C40 VSi2 in P6222 (-2% uniaxial strain along [0001]) was studied in PBEsol+DMFT, where its electronic heat capacity coefficient equals 5.847 mJ/(mol K²). In the lab, unstrained VSi2 (P6222) shows a Sommerfeld coefficient of 6.06 mJ/(mol K²) (low-temperature specific heat).
Within r²SCAN, Ca₁₀(PO₄)₆Te in P3̄, trigonal is found to have a S_vib at 50 K of 53 J/(mol K), a S_vib at 100 K of 205 J/(mol K), a S_vib at 200 K of 521 J/(mol K), a S_vib at 298 K of 783 J/(mol K), a S_vib at 600 K of 1357 J/(mol K) and a S_vib at 1000 K of 1837 J/(mol K).
Y₃O₃Se in R3̄, rhombohedral was studied in r²SCAN, where its S_vib at 50 K equals 10.5 J/(mol K), its S_vib at 100 K equals 43.4 J/(mol K), its S_vib at 200 K equals 112.7 J/(mol K), its S_vib at 298 K equals 168.0 J/(mol K), its S_vib at 600 K equals 279.3 J/(mol K) and its S_vib at 1000 K equals 366.1 J/(mol K).
Within r²SCAN, intermetallic Sc₂AgAl in Fm3̄m, cubic is found to have an energy above hull (E_hull) of 7 meV/atom, a cohesive energy per atom of 4.00 eV per atom, a DOS at the Fermi level of 0.58 per eV per atom, a bare linear specific-heat coefficient γb of 5.52 mJ/(mol K²) and a density of 4.67 g/cc.
BaZnSn in P4/nmm was studied in r²SCAN, where its energy above hull (E_hull) equals 39 meV/atom, its cohesive energy per atom equals 2.85 eV per atom, its DOS at the Fermi level equals 0.16 per eV per atom, its bare linear specific-heat coefficient γb equals 1.17 mJ/(mol K²), its density equals 5.82 g/cc and its DFT+SOC formation energy equals -0.600 eV per atom.
Within r2SCAN+rVV10, BaMnSe₂ (barium manganese selenide) in P2₁/c, monoclinic is found to have a Cv(50 K) of 44.4 J/(mol K), a Cv(100 K) of 75.6 J/(mol K), a Cv(200 K) of 92.4 J/(mol K), a Cv(298 K) of 96.4 J/(mol K), a Cv(600 K) of 98.8 J/(mol K) and a Cv(1000 K) of 99.6 J/(mol K).
Ni₂₁InB₂₀ (nickel indium boride) in Pm3̄m, cubic was studied in r²SCAN, where its Cv(50 K) equals 122 J/(mol K), its Cv(100 K) equals 340 J/(mol K), its Cv(200 K) equals 613 J/(mol K), its Cv(298 K) equals 773 J/(mol K), its Cv(600 K) equals 958 J/(mol K) and its Cv(1000 K) equals 1012 J/(mol K).
intermetallic WRuAl₂ in Ama2, orthorhombic was studied in PBEsol+DMFT, where its electronic heat capacity coefficient equals 6.220 mJ/(mol K²).
intermetallic MnIr₃Ga₂ in Cmmm, orthorhombic was studied in r²SCAN, where its energy above hull (E_hull) equals 6 meV/atom, its cohesive energy per atom equals 5.53 eV per atom, its DOS at the Fermi level equals 0.24 per eV per atom, its bare linear specific-heat coefficient γb equals 3.42 mJ/(mol K²), its density equals 15.37 g/cc and its DFT+SOC formation energy equals -0.463 eV per atom.
Within PBEsol+DMFT, Ti2CoPt2Si4 in P-3m1 is found to have an electronic heat capacity coefficient of 19.566 mJ/(mol K²).
Within r²SCAN, 4H-SiC (pressure: 5 GPa) is found to have a softest optical mode frequency at q = 0 (negative if unstable) of 200.6 cm-1, a direction-averaged CLTE at room temperature of 2.013 ppm/°C, an in-plane (⊥ c) coefficient of linear thermal expansion at room temperature of 1.972 ppm/°C, a CTE ∥ c at room temperature of 2.096 ppm/°C, a Grüneisen parameter at room temperature of 0.696 and a Cp (300 K) of 26.08 J/(mol K). As measured, SiC (4H, P63mc) at ambient pressure has a linear thermal expansion coefficient of 4 10⁻⁶/K, a linear thermal expansion coefficient of 4.2 10⁻⁶/K (in the basal plane), a linear thermal expansion coefficient of 4.68 10⁻⁶/K (along c) and a heat capacity of 28 J/(mol K). As measured, SiC (phase not stated) at ambient pressure has a Grüneisen parameter of 0.76 (high-temperature value, thermal expansion).
a-As₂₈Sb₃₆Se₃₆ was studied in r2SCAN+rVV10 (remark: a learned potential made the glass), where its vibrational contribution to the entropy at room temperature equals 5.24 k_B per atom and its zero-point energy equals 23.0 meV/atom.
amorphous Ta₅₁Ti₄₉ alloy was studied in r²SCAN (remark: a learned potential made the glass; some cells are partly ordered), where its DOS at the Fermi level equals 1.1 per eV per atom and its γ_bare equals 3.0 ×10⁻⁴ k_B/K per atom.
Ag₉In₄ alloyed with Cu at 18 of 36 Ag positions was studied in r²SCAN, where its excess volume relative to the pure elements equals -7.64 %, its heat of formation (ΔH_form) equals -0.0174 eV/atom and its energy with respect to the most stable combination of other phases equals 0.0296 eV/atom.
B₄C in Cm, monoclinic was studied in a learned potential, harmonic, at constant volume, without any electrons' part, on a structure that the potential relaxed and DFT didn't, where its harmonic vibrational heat capacity at T = 298 K using a machine-learning force field (MLFF) equals 50.5 J/(mol K). In the lab, B4C (R-3m) shows a heat capacity of 52.5 J/(mol K) (ceramic, hot pressed).
Within PBEsol+DMFT, intermetallic HfTiWPd in P4mm, tetragonal (at the lattice parameters of HfTiNbPd) is found to have an electronic heat capacity coefficient of 6.704 mJ/(mol K²).